Within OFR2, Ti5Rh4Pt (P4/mmm) is found to have a calculated band gap of 0.00 eV. ordered PtTe0.5Se0.5 (R3m) was studied in HSE06, where its calculated band gap equals 0.00 eV.